Simulation summary

According to r²SCAN + SOC, C20H10Cl2N2O2 (dichloroquinacridone) in P-1 has a valence-band spin splitting of 0.00 meV, a linear spin-splitting coefficient for holes of 0.00 eV Å, a conduction-electron spin splitting of 0.00 meV and a spin-splitting coefficient α_CB of 0.00 eV Å.
At the r²SCAN + SOC level, K3In2As3 in Cmce shows a valence-band spin splitting of 0.00 meV, a linear spin-splitting coefficient for holes of 0.00 eV Å, a conduction-electron spin splitting of 0.00 meV and a spin-splitting coefficient α_CB of 0.00 eV Å.
At the r²SCAN + SOC level, Bi2MgSnO6 in R3 shows a valence-band spin splitting of 8 meV, a conduction-electron spin splitting of 210 meV and a spin-splitting coefficient α_CB of 0.84 eV Å.
According to r²SCAN + SOC, CaLaAgTe3 in P21/m has a valence-band spin splitting of 0.00 meV, a linear spin-splitting coefficient for holes of 0.00 eV Å, a conduction-electron spin splitting of 0.00 meV and a spin-splitting coefficient α_CB of 0.00 eV Å.
According to r²SCAN + SOC, MgHfO3 (magnesium hafnate) in Pnma has a valence-band spin splitting of 0.00 meV, a linear spin-splitting coefficient for holes of 0.00 eV Å, a conduction-electron spin splitting of 0.00 meV and a spin-splitting coefficient α_CB of 0.00 eV Å.